We ran r²SCAN on O8SiZr3 (space group I-42m) and found that its unit cell volume (24 atoms) is 258.0 Å³. When MnNNi (space group P4/mmm) is calculated with r²SCAN+rVV10, the unit cell volume (3 atoms) is 30.36 Å³. When BIn2N4Sc (space group P3m1) is calculated with DFT-LDA, the unit cell volume is 101.3 Å³ and the number of atoms in the cell is 8. We ran r²SCAN on FO6P2Y (space group I212121) and found that its unit cell volume is 544.8 Å³ and its number of atoms in the cell is 40. We ran r²SCAN on BIrS3 (space group P-31m) and found that its unit cell volume is 165.6 Å³ and its number of formula units Z is 2. We ran r²SCAN+rVV10 on BiLa3Rb4S8 (space group R-3m) and found that its unit cell volume (hexagonal axes) is 1432 Å³, its number of formula units Z is 3 and its volume per atom is 29.84 Å³. When LaCu2Sn2 (space group P4/nmm) is calculated with GGA-PBE, the unit cell volume (10 atoms) is 219.3 Å³ and the volume per atom is 21.93 Å³. We ran r²SCAN on CGeNbSn (space group Pmm2) and found that its unit cell volume is 78.70 Å³, its number of atoms in the cell is 4 and its volume per atom is 19.67 Å³. We ran r²SCAN on LiMo2N3 (space group P63/mmc) and found that its unit cell volume (Z = 2) is 115.0 Å³ and its volume per atom is 9.580 Å³. We ran HSE06+D3(BJ) on ZnCdAl2Cl8 (space group P1) and found that its unit cell volume (12 atoms) is 310.3 Å³. When BaGd2Se3 (space group P-3m1) is calculated with PET-OMat-S (machine-learned potential) (remark: not the ground state), the unit cell volume is 170.2 Å³, the number of formula units Z is 1 and the volume per atom is 28.36 Å³. When Sc2TiNbO7 (space group Cm) is calculated with GGA-PBEsol, the unit cell volume is 292.5 Å³ and the number of formula units Z is 2. We ran r²SCAN+rVV10 on F5K5O6Ti3 (space group P21) and found that its unit cell volume (38 atoms) is 529.7 Å³. When NbS2 (space group I41/a) is calculated with GGA-PBEsol, the unit cell volume (Z = 32) is 1915 Å³. When La3Zn2Ga4 (space group C2/m) is calculated with GGA-PBEsol, the unit cell volume (18 atoms) is 404.3 Å³. When BiNbZr (space group Fmmm) is calculated with PET-OMat-S (machine-learned potential), the unit cell volume (Z = 8) is 549.3 Å³. We ran HSE on MgLaNi2Sb2 (space group P-3m1) and found that its unit cell volume is 120.2 Å³ and its number of atoms in the cell is 6. We ran r²SCAN+rVV10 on BaBi2Zr2 (space group I4/mmm) and found that its unit cell volume (10 atoms) is 312.3 Å³ and its volume per atom is 31.23 Å³. When MoNbSi4 (space group Cmmm) is calculated with GGA-PBE, the unit cell volume (Z = 2) is 170.4 Å³ and the volume per atom is 14.20 Å³. We ran r²SCAN on InLi2Ni (space group F-43m) and found that its unit cell volume (Z = 4) is 233.9 Å³. We ran r²SCAN on Ru4Ni3 (space group C2/m) and found that its unit cell volume (Z = 2) is 172.0 Å³. When B13Ir2Ta5 (space group P-6m2) is calculated with GGA-PBE, the unit cell volume (Z = 1) is 192.2 Å³. We ran GGA-PBEsol on CdS2Zn (space group Pmn21) and found that its unit cell volume is 174.1 Å³ and its number of formula units Z is 2. When AgAuSe (space group P21/m) is calculated with GGA-PBEsol, the unit cell volume is 140.6 Å³ and the number of atoms in the cell is 6.